Calculated properties

crystal & symmetry & method & mean ρ$_{0}$ × λ over crystal directions [10⁻¹⁶ Ω m²] \\
\hline
cubic Au1 Mo1 Nb1 Ta1 & F$\bar{4}$3m, cubic & PBEsol & 9.791 \\